Computed values

P₄Pd₂Sr in Fddd, No. 70
functional: DFT (r2SCAN)
remark: metallic, and in good metals electrons carry most of the heat
ratio of bulk modulus to shear modulus: 2.55
longitudinal speed of sound: 5.41 km s⁻¹
transverse speed of sound: 2.74 km s⁻¹
mean sound velocity vm: 3.08 km s⁻¹
T_Debye: 344 K
theoretical minimum κL: 0.85 W m⁻¹ K⁻¹

AsLiMoO₆ in Pna2₁, No. 33
functional: r2SCAN+SOC
r2SCAN band gap with spin-orbit coupling: 2.88 eV

Pd₂Zn in Pnma, No. 62
functional: DFT (r2SCAN)
compression modulus: 166 GPa

PdPt₃ in I4/mmm, No. 139, (213) facet
functional: DFT (r2SCAN)
surface energy per unit area: 1.83 J/m2

AsBa₄I₂P in P2/m, No. 10
functional: r2SCAN+rVV10
convex hull distance ΔE_hull: 1 meV/atom
cohesion energy: 4.03 eV atom⁻¹
crystal density: 4.65 g/cm3
energy of formation including the spin-orbit interaction: -1.727 eV atom⁻¹

Pb₂SSnTe₂ in P3m1, No. 156, under biaxial strain of +1.6% in the (0001) plane
functional: DFT (r2SCAN)
unit cell dimension a: 4.519 Å
lattice parameter c: 10.78 Å
crystal density: 7.147 g/cm3
average nearest-neighbor distance ⟨dNN⟩: 3.082 Å
shortest bond length from Te to its first coordination sphere: 3.126 Å
out-of-plane strain ε⊥ for the (0001) orientation: -1.865 %

Bi₂In₄S₉ in P2₁/m, No. 11
functional: AMSET without the carriers' screening of phonons (r2SCAN's bands fitted to HSE06's, with spin-orbit coupling)
ratio of POP to total scattering rate for electrons in the pristine crystal at T = 900 K: 96 %
ratio of the maximum n-type power factor along the best axis to the worst-axis power factor at the same carrier concentration (AMSET, 900 K): 20.9
maximum n-type power factor along the best axis at 900 K (AMSET): 6.8 μW/(cm K²)
σ (AMSET, ne = 10¹⁹ cm⁻³, T = 900 K): 4 S/cm
AMSET-calculated mobility at 900 K for an electron concentration of 10¹⁹ cm⁻³: 2 cm²/Vs

CaCl₆Sn in C2/m, No. 12
functional: r2SCAN+rVV10
DOS effective mass m*_DOS (holes): 7.1 m0
Nv at room temperature: 4.7e+20 cm^-3
VB1–VB2 splitting: 0.04 eV

Ga₃MgZn₂ in Cmmm, No. 65
functional: DFT (r2SCAN)
lowest ω_opt(Γ) (< 0 if imaginary): 72.79 cm⁻¹

Sc₂Se₃ in R3̄m, No. 166, As-for-Se substitution (As_Se) (6-fold site), site fraction 1/21
functional: DFT (LDA)
remark: doubtful: it includes the strain energy of another functional's geometry
ΔE_sub: 1.68 eV

P₂RhW in P6₃/mmc, No. 194
functional: DFT (r2SCAN)
formation energy: -0.55 eV atom⁻¹

AsInN₄Zn₂ in Pmn2₁, No. 31
functional: DFT (r2SCAN)
formation energy: -0.12 eV atom⁻¹

Ag₄P₁₀Pb in R3m, No. 160
functional: DFT (r2SCAN)
average Bader volume of Ag: 23.0 Å³
average Bader volume of Pb: 26.9 Å³
average Bader volume of P: 20.0 Å³

CaMn₄Se₈ in R3̄m, No. 166
functional: DFT (r2SCAN)
Ca 3d PDOS at EF (states/eV/Ca atom): 0.22
Mn 3d PDOS at EF (states/eV/Mn atom): 0.50
Se 4p PDOS at EF (states/eV/Se atom): 0.51

Sc6Ir7Ga16 in Fm-3m
functional: DFT (r2SCAN)
Sc 3d PDOS at EF (states/eV/Sc atom): 0.95
Ir 5d PDOS at EF (states/eV/Ir atom): 0.42
Ga 4s PDOS at EF (states/eV/Ga atom): 0.063
Ga 4p PDOS at EF (states/eV/Ga atom): 0.29

Co₂La₆Pt in P3̄1m, No. 162
functional: r2SCAN+rVV10
C11: 47.6 GPa
C12: 19.5 GPa
C13: 11.9 GPa
C33: 28.1 GPa
C44: 3.0 GPa
C15: 2.9 GPa

Ge₀.₁As₀.₃₅Te₀.₁₉₂Se₀.₃₅₈ glass
functional: r2SCAN+D3
remark: a learned potential made the glass
computed band gap (tail states excluded): 1.405 eV

N₂UV in Pnma, No. 62
functional: DFT (r2SCAN)
computed energy gap: 0.00 eV

chalcopyrite InLiTe₂ in I4̄2d, No. 122
functional: G₀W₀@r2SCAN
minimum direct G0W0 band gap (r2SCAN starting point): 2.72 eV
direct QP gap minus fundamental QP gap (G_0W_0 from r2SCAN): 0.00 eV
experiment: band gap 1.46 eV (chalcopyrite)

O₅TaV in P4/n, No. 85
functional: r2SCAN+U
crystal density: 5.70 g/cm3
formation energy ΔEcp relative to the most competing phases: 25 meV/atom

BeSe₂Zn in I4̄2d, No. 122
functional: DFT (r2SCAN)
electron effective mass m*: 0.31 m0

In4Sn3O12 in P1
functional: DFT (r2SCAN)
largest electro-optic tensor element rij: 1.83 pm/V
largest EO figure of merit n³r: 16.9 pm/V
max. EO figure of merit n³r/εr (εr parallel to the field): 0.94 pm/V

Al₃Ca₂Pd₂ in C2/m, No. 12
functional: DFT (r2SCAN)
C44: 69.9 GPa
C55: 37.9 GPa
C66: 32.4 GPa
C15: -5.1 GPa
C25: -1.8 GPa
C35: 31.0 GPa

CuGa₂IrLa in P4/nmm, No. 129
functional: DFT (r2SCAN)
width of the energy range where the principal components of Re ε differ in sign: 0.00 eV
avg. Im ε_inter for λ from 800 to 2500 nm: 36

Rh₅ScSi₂Y₂ in P4/mbm, No. 127
functional: DFT (r2SCAN)
absorption cross section per unit volume of a small sphere in water from 400 to 700 nm: 19 μm²/μm³
absorption cross section per unit volume of a small sphere in water from 700 to 1350 nm: 5.6 μm²/μm³

EuHgSn in P6₃mc, No. 186, neutral vacancy on the Hg sublattice (V_Hg), at the Hg-rich extreme
functional: DFT (r2SCAN)
unrelaxed formation energy E_f: 1.24 eV
ΔM_tot: -1.1 μB

Al₂As₄Cu₄Ga₂MgO₂₀ in P1, No. 1
functional: DFT (r2SCAN)
formation energy: -1.67 eV atom⁻¹

AgMoNbRu₄Ti in P4/mmm, No. 123, 1/1 SL
functional: rSCAN
electronic density of states near the Fermi level (within about 0.4 eV): 0.517 states/eV per atom

PPdRh in Pnma, No. 62
functional: DFT (r2SCAN)
DOS(EF): 0.18 per eV per atom

Cl₆HgIr in C2, No. 5, 2D sheet, 2 monolayers
functional: r2SCAN+D3(BJ)
energy of cleavage: 0.22 J/m2

Ca₂Nb₂O₇ in C2/m, No. 12
functional: r2SCAN shifted to the HSE06 gap
refractive index n (λ → ∞): 1.85
high-frequency dielectric constant: 3.42
RI at 589 nm: 1.88
birefringence Δn at long wavelengths: 0.046
birefringence (λ = 589 nm): 0.046
constringence: 36
experiment: Ca2Nb2O7 (phase not stated): refractive index 2.17 (single crystal, greatest principal value)

B₂CaH₈ in P4₂/m, No. 84
functional: DFT (r2SCAN)
bandgap (r2SCAN, SOC not included): 5.68 eV